We ran DFT-r2SCAN on ScZrInN [P6_3mc, #186] and found that its r2SCAN square-wire resistivity ρ (w = 8 nm, T = 300 K) is 20.5 uOhm cm.

When Ir2HfSi [Pnma, #62] is calculated with DFT-r2SCAN, the r2SCAN square-wire resistivity ρ (w = 8 nm, T = 300 K) is 86.7 uOhm cm.